Ba₂FeO₃F (P4/nmm, tetragonal), temp. 600 K by r2SCAN+U -> wavenumber below which modes carry 50% of the heat in a polycrystal with 100 nm grains 67 1/cm, wavenumber below which modes carry 90% of the heat in a polycrystal with 100 nm grains 340 1/cm
SrMg₂Sb₂ (P3̄m1, trigonal), temp. 300 K by r2SCAN+rVV10 -> wavenumber below which modes carry 50% of the heat in a polycrystal with 100 nm grains 68 1/cm, wavenumber below which modes carry 90% of the heat in a polycrystal with 100 nm grains 102 1/cm
YIn(BO₃)₂ (R3̄, rhombohedral), temp. 600 K by r²SCAN -> wavenumber below which modes carry 50% of the heat in a polycrystal with 100 nm grains 96 1/cm, wavenumber below which modes carry 90% of the heat in a polycrystal with 100 nm grains 207 1/cm
Sr₄SbNTe (Cmcm, orthorhombic), temp. 300 K by r2SCAN+rVV10 -> wavenumber below which modes carry 50% of the heat in a polycrystal with 100 nm grains 52 1/cm, wavenumber below which modes carry 90% of the heat in a polycrystal with 100 nm grains 289 1/cm
EuMg2Sb2 (P-3m1), at 600 K by r2SCAN+rVV10 -> wavenumber below which modes carry 50% of the heat in a polycrystal with 100 nm grains 57 1/cm, wavenumber below which modes carry 90% of the heat in a polycrystal with 100 nm grains 97 1/cm
CaAl2Sb2O7 (R32), at 600 K by r²SCAN -> wavenumber below which modes carry 50% of the heat in a polycrystal with 100 nm grains 61 1/cm, wavenumber below which modes carry 90% of the heat in a polycrystal with 100 nm grains 225 1/cm
CuMg₂(PO₄)₂ (P1̄, triclinic), temp. 600 K by r²SCAN -> wavenumber below which modes carry 50% of the heat in a polycrystal with 100 nm grains 101 1/cm, wavenumber below which modes carry 90% of the heat in a polycrystal with 100 nm grains 263 1/cm
CoP₂O₆ (C2/c, monoclinic), temp. 300 K by r2SCAN+U -> wavenumber below which modes carry 50% of the heat in a polycrystal with 100 nm grains 69 1/cm